Calculated properties

rhombohedral In4GaAs4P in #160; DFT (PBEsol); unit-cell volume (hexagonal axes): 798.1 Å³; number of formula units Z: 3
rhombohedral In5P2AsSb2 in #160; MACE-MPA-0 (machine-learned potential); unit-cell volume (hexagonal axes): 926.8 Å³; number of formula units Z: 3
monoclinic Hf2TiWNi2Si6 in #8; r2SCAN meta-GGA; unit-cell volume: 354.6 Å³; number of atoms in the cell: 24
monoclinic rubidium actinium protactinium selenide (Rb2Ac2PaSe6) in #12; r2SCAN+rVV10; unit-cell volume: 821.5 Å³; number of atoms in the cell: 22
Cu2ZnHfS4 in Pmn21; HSE06 hybrid DFT; unit-cell volume (Z = 2): 323.3 Å³; volume per atom: 20.21 Å³
hexagonal LaSeF in #194; AM05; unit-cell volume: 124.9 Å³; number of atoms in the cell: 6
cubic intermetallic WMnFeAl in #216; MACE-MPA-0 (machine-learned potential); unit-cell volume: 203.6 Å³; number of formula units Z: 4
Ce3EuErN5 in P-3m1; r2SCAN meta-GGA; unit-cell volume (20 atoms): 316.8 Å³
CsK3Cd2Pb2 in Pm; r2SCAN meta-GGA; unit-cell volume: 330.4 Å³; number of formula units Z: 1; volume per atom: 41.30 Å³
Tb2CoGeO6 in R-3; r2SCAN+rVV10; unit-cell volume (hexagonal axes, 30 atoms): 330.6 Å³; volume per atom: 11.02 Å³
Au6Zn8Sn in R-3; r2SCAN meta-GGA; unit-cell volume (hexagonal axes, 45 atoms): 804.2 Å³; volume per atom: 17.87 Å³
tetragonal intermetallic Fe3MnPtNi in #99; DFT (PBEsol) (remark: doubtful); unit-cell volume: 69.61 Å³; number of atoms in the cell: 6
Hf3ZrN3 in R3m; r2SCAN meta-GGA; unit-cell volume (hexagonal axes, 21 atoms): 281.4 Å³
triclinic Co5O4(AsO4)2 in #2; r2SCAN+U; unit-cell volume: 211.3 Å³; number of atoms in the cell: 19
rhombohedral scandium bismuth aluminum oxide (ScBi2AlO6) in #146; DFT (PBE); unit-cell volume (hexagonal axes, Z = 3): 383.4 Å³
triclinic gadolinium iridium iodide (Gd6IrI10) in #2; r2SCAN+rVV10; unit-cell volume: 638.7 Å³; number of formula units Z: 1
orthorhombic vanadium fluoride (VF3) in #62; r2SCAN+U; unit-cell volume (16 atoms): 205.3 Å³
monoclinic sodium hafnium nitride (Na2Hf9N12) in #12; r2SCAN meta-GGA; unit-cell volume: 598.9 Å³; number of atoms in the cell: 46; volume per atom: 13.02 Å³
monoclinic potassium iron chromium oxide (KFeCr2O8) in #12; DFT (PBE); unit-cell volume: 386.9 Å³; number of atoms in the cell: 24
rhombohedral Bi in #166; r2SCAN meta-GGA; unit-cell volume (hexagonal axes, 6 atoms): 220.2 Å³; volume per atom: 36.69 Å³
monoclinic sodium silver fluoride (NaAgF4) in #12; r2SCAN meta-GGA; unit-cell volume: 174.4 Å³; number of atoms in the cell: 12
cubic perovskite YAlO3; MS2; unit-cell volume: 49.73 Å³; number of formula units Z: 1
SrAuZnSi2 in I-4m2; OFR2; unit-cell volume: 189.3 Å³; number of formula units Z: 2
In2Al2Ga2Te5Se in Cm; r2SCAN+D3(BJ); unit-cell volume: 760.5 Å³; number of atoms in the cell: 24